DFT results

Formula & Symmetry & Functional & ΔEf [eV atom⁻¹] & measured \\
\hline
intermetallic Fe2Co & P-3m1, #164 & r2SCAN meta-GGA & -0.1 & - \\
Sc3In3Te4I4 & R3m, #160 & r2SCAN+rVV10 & -0.9 & - \\
intermetallic Ti2VRu3 & P4/mmm, #123 & r2SCAN meta-GGA & -0.6 & - \\
NaInP2O7 & C2, #5 & r2SCAN meta-GGA & -2.3 & - \\
Hg2SO4 & P2/c, #13 & r2SCAN meta-GGA & -1.0 & formation enthalpy = -743.1 kJ/mol (monoclinic, 298 K) \\
intermetallic VCr2 & I4/mmm, #139 & BLYP & -0.1 & - \\
cesium thallium fluoride Cs4TlF5 & I4, #79 & r2SCAN meta-GGA & -2.7 & - \\
intermetallic Y3Ag & Pnma, #62 & r2SCAN meta-GGA & -0.1 & - \\
rhodium arsenide Rh3As2 & P2_1/m, #11 & r2SCAN meta-GGA & -0.4 & - \\
SrSnO3 & R-3 & r2SCAN meta-GGA & -2.4 & - \\
chalcopyrite CuAlS2 & - & HSE06 hybrid DFT & -1.0 & - \\
potassium lanthanum osmium oxide KLa2OsO6 & P2_1/c, #14 & r2SCAN meta-GGA & -2.6 & - \\